compound & theory & energy above hull (E_hull) [meV per atom] & cohesive energy [eV per atom] & DOS at the Fermi level [per eV per atom] & bare linear specific-heat coefficient γ_b [mJ/(mol K²)] & density ρ [g/cc] & spin-orbit-corrected formation energy per atom [eV per atom] & expt. \\
\hline
B2 OsSi & r2SCAN & 27 & 6.74 & 0.13 & 0.62 & 14.33 & -0.319 & density = 13.98 g/cm³ (CsCl type); OsSi (P213): formation enthalpy = -65.2 kJ/mol (298 K) \\